DFT results

We ran r2SCAN on ZrScSi<sub>2</sub> (Amm2, no. 38) and found that its Sc 3d contribution to N(E<sub>F</sub>) in states per eV per Sc atom is 0.56, its Zr 4d contribution to N(E<sub>F</sub>) in states per eV per Zr atom is 0.69 and its Si 3p contribution to N(E<sub>F</sub>) in states per eV per Si atom is 0.077.

We ran r²SCAN with HSE06 band edges on fluorine replacing oxygen in ScBiO<sub>3</sub> (R3c, no. 161) and found that its zero-phonon line (ZPL) for hole capture at q = 0 is 3.44 eV, its Franck–Condon shift for hole capture at charge 0 is 1.56 eV, its mean energy of the phonons coupled to hole capture by a centre of charge 0 is 31 meV, its lower bound on the HR factor for hole capture at charge 0 is 50.4, its classical energy barrier for hole capture by multiphonon emission at charge 0 is 0.57 eV and its emission maximum assuming radiative hole capture by a center of charge 0 is 1.89 eV.

We ran r2SCAN on V2O5 (C2/m) and found that its occupation n_3d per V atom is 2.9, its VBM-referenced center of mass of the occupied V 3d partial DOS is -3.25 eV, its occupation n_2p per O atom is 4.7 and its VBM-referenced center of mass of the occupied O 2p partial DOS is -2.34 eV.

We ran r2SCAN on Al<sub>2</sub>GeS<sub>4</sub> (C2/m, no. 12) and found that its Pugh's ratio B/G is 1.72, its longitudinal elastic wave velocity (v<sub>l</sub>) is 6.24 km/s, its shear wave velocity is 3.57 km/s, its mean acoustic wave velocity is 3.97 km/s, its T<sub>Debye</sub> is 441 K and its amorphous limit of the lattice thermal conductivity is 1.0 W/(m K).

We ran HSE06 on filled β-cristobalite-type TaCsN<sub>2</sub> and found that its lowest optical phonon frequency at Γ (imaginary shown as negative) is -82.71 cm⁻¹.

When p-type transport in RuBiSe (P2<sub>1</sub>/c, no. 14) is calculated with HSE06 + SOC, the absolute Seebeck coefficient S(T = 900 K) at doping level N = 1e+18 cm⁻³ is 163 μV K⁻¹, the absolute Seebeck coefficient S(T = 900 K) at doping level N = 1e+19 cm⁻³ is 483 μV K⁻¹, the absolute Seebeck coefficient S(T = 900 K) at doping level N = 1e+20 cm⁻³ is 316 μV K⁻¹ and the absolute Seebeck coefficient S(T = 900 K) at doping level N = 1e+21 cm⁻³ is 142 μV K⁻¹.

When the (0001) face of PtBa (P6<sub>3</sub>/mmc, no. 194) (outermost layer half a plane of Pt, subsurface Ba) is calculated with r2SCAN, the surface energy γ is 0.77 J m⁻².

We ran LDA on the (110) face of Sn<sub>3</sub>Mg<sub>4</sub> (Immm, no. 71) (7.9 Å film) (remark: doubtful) and found that its DOS within ~0.2 eV of E<sub>F</sub> is 0.533 states/eV per atom.

When the (10-11) face of Co<sub>3</sub>Th (R-3m, no. 166) is calculated with r2SCAN, the WF is 2.91 eV.

When Ga<sub>2</sub>Mg<sub>3</sub>Ba<sub>2</sub> (C2/m, no. 12) is calculated with r2SCAN, the average atomic basin volume of barium from Bader analysis is 32.6 Å^3, the average atomic basin volume of magnesium from Bader analysis is 16.5 Å^3 and the average atomic basin volume of gallium from Bader analysis is 46.9 Å^3.

When oxygen replacing fluorine in CsBF<sub>4</sub> (Pnma, no. 62) (site 4c at 0.12 0.25 0.56) is calculated with r²SCAN with HSE06 band edges, the zero-phonon line (ZPL) for hole capture at q = -1 is 5.26 eV, the Franck–Condon shift for hole capture at charge -1 is 1.74 eV, the mean energy of the phonons coupled to hole capture by a centre of charge -1 is 104 meV, the classical energy barrier for hole capture by multiphonon emission at charge -1 is 1.78 eV, the emission maximum assuming radiative hole capture by a center of charge -1 is 3.52 eV and the FWHM at room temperature of the luminescence from hole capture by a centre of charge -1 is 1.02 eV.

We ran an index that was given by hand on NbTiGdO<sub>6</sub> (Pna2<sub>1</sub>, no. 33) (gap: HSE06, wavelength: 193, period: 100, width: 30, height: 150) (remark: with an index that was given by hand) and found that its wire-grid polarizer extinction ratio at 193 nm is 62.9 dB, its transmittance of the wire-grid polariser at a wavelength of 193 nm is 28 %, its index of refraction of the film at 193 nm is 2.21 and its imaginary part of the film's refractive index at 193 nm is 1.17.